DFT results

orthorhombic Bi1 P5 Y7 (space group Cmcm, orthorhombic) by r²SCAN+rVV10 → calculated band gap with SOC 0.00 eV
monoclinic Au1 Ba1 Pt1 Sb2 (space group P2_1/m, monoclinic) by r²SCAN+rVV10 → calculated band gap with SOC 0.00 eV